Computed values

NiAsSe [Immm] / DFT (PBEsol) / volume of the unit cell (12 atoms): 211.9 Å³